1. MgCu5Al7 [Imm2]: r2SCAN meta-GGA E_form -0.19 eV per atom
2. LaAl3(BO3)4 [No. 155]: r2SCAN meta-GGA wavenumber of the most intense infrared band 1370 cm-1, integrated molar absorption coefficient of the strongest IR band 3722 km/mol, total intensity of the IR-active modes 18442 km/mol, maximum polar LO phonon wavenumber 1472 cm-1
3. Ti8Sn2Sb [No. 12]: r2SCAN meta-GGA calculated energy gap 0.00 eV
4. Ca2Zn [No. 12]: r2SCAN meta-GGA bulk modulus 24 GPa
5. AgZnGaTe3 [Cm], Al on Zn's site, in the growth that favours it most: r²SCAN+rVV10 with HSE06 band edges formation energy (EF = Eg/2) 0.48 eV
6. LaEuPt2Ge4 [Amm2]: r2SCAN meta-GGA unsigned on-site spin magnetic moment (Eu, w/ SOC) 6.74 Bohr magnetons
7. TlC4O2F2 [P-1]: HSE06 hybrid DFT calculated energy gap 4.04 eV
8. InNbO4 [No. 30]: r2SCAN meta-GGA maximum polar LO phonon wavenumber 809 cm-1
9. Na2AgMnCl5 [No. 36]: r²SCAN+U E_hull 37 meV/atom, calculated density 3.01 g/cm3
10. C20H12CuN2O4 [No. 15]: r²SCAN+rVV10 Js 0.027 T
11. BaLa2Mn2O7 [I4/mmm]: r²SCAN+U d ln M/d ln V 0.31, bulk modulus 153 GPa
12. Ag2InAlTe4 [I-4], at 300 K: r²SCAN+rVV10 median free path of the heat carriers 82 nm, median vg of heat-carrying phonons 1.5 km/s, median phonon scattering time for heat-carrying modes 54 ps